Calculated properties

1. Sr3CuIrO6 (C2/c): r²SCAN B/G ratio 2.07, speed of sound (longitudinal) 5.20 km/s, transverse sound velocity 2.82 km/s, mean sound velocity v$_m$ 3.14 km/s, characteristic Debye temperature Θ 390 K, minimal lattice thermal conductivity (k$_{min}$) 1.0 W m⁻¹ K⁻¹
2. In2Se5 (I4/m): r²SCAN+rVV10 B/G ratio 1.46, speed of sound (longitudinal) 3.14 km/s, transverse sound velocity 1.88 km/s, mean sound velocity v$_m$ 2.08 km/s, characteristic Debye temperature Θ 206 K, minimal lattice thermal conductivity (k$_{min}$) 0.43 W m⁻¹ K⁻¹